Formula & Symmetry & Functional & Remark & Average electronic part of the relative permittivity & Average lattice thermal conductivity at 300 K [W m⁻¹ K⁻¹] & 300 K lattice thermal conductivity (LTC) transverse to the c axis [W m⁻¹ K⁻¹] & κ_ph ∥ c at 300 K [W m⁻¹ K⁻¹] & Average lattice thermal conductivity of the isotopically pure crystal at 300 K [W m⁻¹ K⁻¹] & Directionally averaged long-wavelength refractive index \\
\hline
AlB2N2P & I-4m2 & PBEsol & doubtful & 7.411 & 68.42 & 76.17 & 52.92 & 70.34 & 2.722 \\